## strontium manganese chromium oxide Sr2MnCrO6 [Fm-3m]
r2SCAN+U results
convex hull distance ΔE_hull: 37 meV per atom
density of states at the Fermi level: 0.19 per eV per atom
unrenormalized Sommerfeld coefficient γ0: 4.5 mJ/(mol K²)
crystallographic density Dx: 5.68 g/cm³

## Mn5Be3Si7 [Fmm2], double counting: fixed, bands: r2scan, kelvin: 600
r2SCAN+DMFT at 600 K with a fixed double counting results
share of the density of states projected onto magnetic ions at the poorer gap edge in dynamical mean-field theory (0 if there is no gap or a wide band sets it): 0.00 %
electronic heat capacity coefficient by DMFT: 26 mJ/(mol K²)